Calculations on Na4La3CeS8 (space group No. 166) (temp. 600 K) with r2SCAN+rVV10 yield a lattice thermal conductivity of 1.7 W/(m K), an isotopically pure lattice thermal conductivity of 1.7 W/(m K), a lattice thermal conductivity in 100 nm grains of 1.4 W/(m K), a lattice thermal diffusivity of 1.0 mm²/s, an isochoric heat capacity of 1.63 MJ/(m³ K) and a heat capacity weighted anharmonic linewidth percent of frequency of 6.4.

With r2SCAN with HSE06 band edges, we obtain for V_P in Ca3AlP3 (space group No. 62) (crystallographic site 4c, frac. coords. [0.24, 0.25, 0.63]) (remark: further charges may be stable) a transition level above valence band (+3/+2) of 0.27 eV, a transition level below conduction band (+3/+2) of 1.29 eV, a transition level above valence band (+2/+1) of 0.54 eV, a transition level below conduction band (+2/+1) of 1.02 eV, a transition level above valence band (+1/0) of 1.54 eV and a transition level below conduction band (+1/0) of 0.02 eV.

With HSE06, we obtain for ZrV2N (space group No. 129) (remark: without LO-TO splitting) a highest zone-center phonon of 533 cm-1.

With r2SCAN, we obtain for β-Ti3Au a states at the Fermi level per eV per atom of its element (Ti 3d) of 0.97 and a states at the Fermi level per eV per atom of its element (Au 5d) of 0.10.

Calculations on NaCoIO6 (space group No. 149) with r2SCAN yield a magnetisation of 0.11 T.

Calculations on SrTiSi2O7 (space group No. 63) with r2SCAN yield a volume of 12.5 Å³/atom.

With LDA (VWN), we obtain for Sn3InN (space group No. 221) a theoretical band gap of 0.00 eV.

Calculations on HfTaN (space group P4/nmm) with PBEsol yield a density of 14.93 g/cm³, an energy above competing phases of 47 meV/atom and a states at Fermi level of 0.49 per eV per atom.

With r2SCAN+rVV10, we obtain for LaSb3Se6 (space group P21/m) a density of 5.61 g/cm³, an energy above competing phases of 9 meV/atom and a cohesive energy of 3.66 eV/atom.

Calculations on PdCu4Au (space group F-43m) with r2SCAN yield a states at Fermi level with spin-orbit coupling of 0.49 per eV per atom.

Calculations on the (100) surface of PdZrAs2 (space group P4/nmm) (13.5 Å film) with MS-PBEl (remark: doubtful: it includes the strain energy of another functional's geometry) yield a surface energy of 1.24 J/m2.

With PBEsol, we obtain for LaBiAl2O6 (space group No. 146) ((0001) plane strained biaxially by +1%) an energy relative to the unstrained cell of 2.824 meV/atom and a mean in-plane stress, positive in tension of 4.106 GPa.

Calculations on spinel ZnCr2Se4 with r2SCAN yield a mean Bader basin volume (Zn) of 15.0 Å³, a mean Bader basin volume (Cr) of 10.6 Å³ and a mean Bader basin volume (Se) of 27.5 Å³.

With r2SCAN, we obtain for V13Ga3 (space group No. 38) a states at the Fermi level per eV per atom of its element (V 3d) of 0.85, a states at the Fermi level per eV per atom of its element (Ga 4s) of 0.014 and a states at the Fermi level per eV per atom of its element (Ga 4p) of 0.13.

With r2SCAN shifted to the HSE06 gap, we obtain for Mg2InNpO6 (space group R3) an onset of direct absorption at 1 per μm of 3.11 eV, a theoretical onset above band gap of 0.00 eV, an onset of direct absorption at 10 per μm of 5.36 eV, a direct absorption at 589 nm of 0.00 per μm and an efficiency of an ideal solar cell 0.5 μm thick by direct absorption of 2.7 %.

With r2SCAN+rVV10 shifted to the HSE06 gap, we obtain for GeCPH6Cl3 (space group P1) a refractive index at 589 nm (at 46° from a) of 1.88, a refractive index at 589 nm (at 48° from c) of 1.91 and a refractive index at 589 nm (at 29° from b) of 1.96.

Calculations on SrB2O4 (space group No. 60) with r2SCAN yield a depth of the self-trapped hole's level of 2.44 eV and a hole self-trapping energy of 1.015 eV.

With r2SCAN with HSE06 band edges, we obtain for S on P's site in IrPTe (space group Pbca) a transition level above valence band (+1/0) of 1.28 eV and a transition level below conduction band (+1/0) of 0.25 eV.

Calculations on Sr5CaSe6 (space group No. 12) with r2SCAN+rVV10 yield an energy above hull of 8 meV/atom, a cohesive energy of 4.72 eV/atom and a density of 4.45 g/cm³.

Calculations on L10 TaIr with TPSS yield a formation energy of -0.59 eV/atom.

Calculations on MgW2O6 (space group Pmn21) with r2SCAN+U and HSE06 (remark: signs depend on the cell's orientation) yield a piezoelectric strain coefficient (d15) of -8.2 pC/N, a piezoelectric strain coefficient (d24) of -15.8 pC/N, a piezoelectric strain coefficient (d31) of 1.7 pC/N, a piezoelectric strain coefficient (d32) of -21.6 pC/N and a piezoelectric strain coefficient (d33) of 11.3 pC/N.

With PBEsol with spin–orbit coupling, we obtain for VWMo (space group I4mm) an electron phonon coupling lambda of 0.18, a three lowest branches share of lambda of 36 %, a superconducting temperature of 0.00 K, a superconducting temperature anisotropic of 0.00 K, a Sommerfeld coefficient with phonon enhancement of 3.5 mJ/(K² mol of formula units) and a states of both spins at Fermi level of 0.41 per eV per atom.

Calculations on AcH(CN2) (space group No. 63) with r2SCAN yield a formation energy of -0.88 eV/atom.

With r2SCAN, we obtain for MnN (space group No. 216) a magnetic moment of 0.00 μB/atom.

Calculations on Ra2CoNbO6 (space group No. 139) with r2SCAN+U yield a nearest neighbours (Co–O) of 1.89 Å, a nearest neighbours (Nb–O) of 1.98 Å and a nearest neighbours (Ra–O) of 2.89 Å.

With r2SCAN, we obtain for VCrB4 (space group P6/mmm) a magnetic moment of 0.00 μB/atom.

Calculations on BaVN3 (space group No. 63) (under 8 GPa) with r2SCAN yield a longest distance from Ba to its first shell of neighbours of 2.994 Å and a change in volume of -6.992 %.

With r2SCAN, we obtain for alpha-cristobalite SiO2 (space group P41212) an electron density of states mass of 0.54 m_e, an effective density of conduction states at 300 K of 9.9e+18 per cm³, a distance to the next conduction band of 2.96 eV, a hole mass of 2.5 m_e, a hole density of states mass of 2.2 m_e and an effective density of valence states at 300 K of 8.3e+19 per cm³.

Calculations on Ti3SbS8 (space group No. 166) with r2SCAN+rVV10 yield a quadrupole coupling size (Sb) of 49.1 MHz and a highest NQR line (Sb) of 14.7 MHz.

Calculations on ScSnSbO6 (space group No. 65) with r2SCAN yield a density of 5.88 g/cm³, an energy above competing phases of 19 meV/atom and a cohesive energy of 5.29 eV/atom.

Calculations on Ag2Zn4Al3 (space group C2/m) with r2SCAN yield an elastic constant (C11) of 158 GPa, an elastic constant (C12) of 64.3 GPa, an elastic constant (C13) of 72.5 GPa, an elastic constant (C22) of 122 GPa, an elastic constant (C23) of 65.9 GPa and an elastic constant (C33) of 132 GPa.

Calculations on Cs3Pb2Br9 (space group P-3m1) with r2SCAN+rVV10 yield a permittivity at 633 nm (ε1) of 2.8 and a permittivity at 633 nm (ε2) of 1.1.